Calculated properties

formula & symmetry & system & functional & remark & result \\
\hline
NaCrSeS & No. 160 & 600 K & r²SCAN & - & median free path (heat carriers) 9.3 nm; median speed (heat carriers) 2.6 km/s; median lifetime (heat carriers) 3.3 ps \\
RbSb2 (rubidium antimonide) & No. 12 & 300 K & r2SCAN+rVV10 & - & lattice thermal conductivity within one 100 nm grain (a) 0.47 W/(m K); lattice thermal conductivity within one 100 nm grain (b) 1.1 W/(m K); lattice thermal conductivity within one 100 nm grain (c) 0.53 W/(m K) \\
Y3CuSiS7 & No. 173 & F on the S site (F_S), 6c site (0.11, 0.58, 0.74), most favorable growth conditions for this defect & r2SCAN with HSE06 band edges & - & formation energy with Fermi level at valence band top (charge +1) -0.37 eV; formation energy with Fermi level at valence band top (charge -1) 3.90 eV \\
Mg-Ta-Ru-Ir compound MgTaRuIr & No. 216 & neutral Ir-on-Ru antisite defect (Ir_Ru), 32-atom cell, chemical potentials of the pure elements & rVV10 & doubtful: it includes the strain energy of another functional's geometry & defect formation energy -0.05 eV \\
La2RuOsP2O2 & No. 115 & - & r²SCAN & - & colour CIELAB (L*) 70; colour CIELAB (a*) 5; colour CIELAB (b*) 7; colour CIELAB (C*) 8 \\
wurtzite ZnO & P63mc & S on O's site next to S on O's site & HSE & - & metastable transition level above valence band (+2/+1) 0.69 eV; metastable transition level below conduction band (+2/+1) 1.84 eV; metastable transition level above valence band (+1/0) 0.45 eV; metastable transition level below conduction band (+1/0) 2.08 eV \\
Sr-Ag-Au-Sn compound SrAgAuSn2 & No. 119 & - & r²SCAN & - & nearest neighbours (Ag–Sn) 2.77 Å; nearest neighbours (Au–Sn) 2.77 Å; nearest neighbours (Sr–Sn) 3.63 Å \\
Mg3Al14O24 (magnesium aluminum oxide) & No. 8 & - & r²SCAN & - & density 3.61 g/cm³; energy above competing phases 21 meV/atom; cohesive energy 6.27 eV/atom \\
Ta-W compound Ta5W3 & No. 123 & (214) facet & r2SCAN+rVV10 & - & surface energy 3.64 J/m² \\
GdNpSe4 (gadolinium neptunium selenide) & No. 44 & - & r2SCAN+rVV10 & - & mean Bader charge (Gd) 1.82 e; mean Bader charge (Np) 1.83 e; mean Bader charge (Se) -0.91 e \\
La-Co-Al compound LaCo2Al5 & No. 71 & - & r²SCAN & metallic, and in good metals electrons carry most of the heat & bulk over shear modulus 1.68; longitudinal sound speed 6.02 km/s; transverse sound speed 3.47 km/s; mean sound speed 3.85 km/s; Debye temperature 447 K; minimum lattice thermal conductivity 1.1 W/(m K) \\
monoclinic V6C5 & No. 12 & - & r²SCAN & - & plasma frequency 3.18 eV; rms Fermi velocity 2.54 ×10⁵ m/s; resistivity times mean free path 13.5 ×10⁻¹⁶ Ω m²; lowest plasma frequency 2.91 eV; highest plasma frequency 3.50 eV; resistivity times mean free path along best axis 11.1 ×10⁻¹⁶ Ω m² \\